Simulation summary

AgMg2InTe4 (I-4), light: sun, lifetime: 1, gap: HSE06, bands: semilocal | HSE06, with r2SCAN's spin-orbit correction | computed band gap E<sub>g</sub> in the photovoltaic cell 1.69 eV
ordered Mg<sub>0.4</sub>Cd<sub>0.6</sub>Te<sub>0.2</sub>S<sub>0.8</sub> (I-4m2, no. 119) | HSE06, with r2SCAN's spin-orbit correction | computed band gap E<sub>g</sub> in the photovoltaic cell 1.65 eV